DFT results

Formula & Space group & Case & Theory & Result \\
\hline
zinc-blende GaAs & F-43m & Si on As's site next to Te on As's site & r2SCAN meta-GGA & lowest energy found relative to the nearest pair (charge 0, 5.67 Å apart) 0.08 eV \\
monoclinic zirconium(IV) oxide & - & complex formed by Ga incorporated on the Zr sublattice and La incorporated on the Zr sublattice & r2SCAN meta-GGA & lowest energy found relative to the nearest pair (charge -2, 4.56 Å apart) 0.44 eV \\
magnesium monoxide & - & complex formed by Li incorporated on the Mg sublattice and an O monovacancy & r2SCAN meta-GGA & lowest energy found relative to the nearest pair (charge +1, 3.64 Å apart) 0.68 eV; lowest energy found relative to the nearest pair (charge +1, 4.7 Å apart) 0.62 eV \\
zinc monoxide & - & complex formed by an O monovacancy and a Zn monovacancy & r2SCAN meta-GGA & lowest energy found relative to the nearest pair (charge 0, 3.23 Å apart) 1.07 eV; lowest energy found relative to the nearest pair (charge 0, 3.79 Å apart) 1.18 eV; lowest energy found relative to the nearest pair (charge 0, 4.57 Å apart) 1.07 eV \\
beta-gallium sesquioxide & C2/m & complex formed by Cl incorporated on the O sublattice and Li incorporated on the Ga sublattice & r2SCAN meta-GGA & lowest energy found relative to the nearest pair (charge -1, 3.3 Å apart) 1.26 eV; lowest energy found relative to the nearest pair (charge -1, 3.55 Å apart) 1.25 eV; lowest energy found relative to the nearest pair (charge -1, 4.29 Å apart) 1.23 eV; lowest energy found relative to the nearest pair (charge -1, 4.49 Å apart) 1.34 eV \\
m-hafnium(IV) oxide & - & complex formed by Lu incorporated on the Hf sublattice and Sn incorporated on the Hf sublattice & r2SCAN meta-GGA & lowest energy found relative to the nearest pair (charge -1, 4.54 Å apart) 0.05 eV \\
rhombohedral lanthanum aluminium oxide & R$\bar{3}$c & complex formed by Si incorporated on the Al sublattice and Si incorporated on the Al sublattice & r2SCAN meta-GGA & lowest energy found relative to the nearest pair (charge +2, 5.36 Å apart) -0.13 eV; lowest energy found relative to the nearest pair (charge +2, 5.37 Å apart) -0.13 eV \\
wurtzite BeO & P63mc & F on O's site next to F on O's site & r2SCAN meta-GGA & lowest energy found relative to the nearest pair (charge +2, 3.8 Å apart) -0.23 eV \\
wurtzite AlN & P63mc & Ca on Al's site next to O on N's site & r2SCAN meta-GGA & lowest energy found relative to the nearest pair (charge 0, 3.08 Å apart) 1.10 eV; lowest energy found relative to the nearest pair (charge 0, 3.64 Å apart) 1.04 eV; lowest energy found relative to the nearest pair (charge 0, 4.37 Å apart) 0.98 eV \\
rutile tin(IV) oxide & P4$_{2}$/mnm & complex formed by F incorporated on the O sublattice and F incorporated on the O sublattice & r2SCAN meta-GGA & lowest energy found relative to the nearest pair (charge +2, 4.12 Å apart) 0.24 eV; lowest energy found relative to the nearest pair (charge +2, 4.13 Å apart) 0.28 eV; lowest energy found relative to the nearest pair (charge +2, 4.71 Å apart) 0.04 eV; lowest energy found relative to the nearest pair (charge +2, 4.76 Å apart) -0.02 eV \\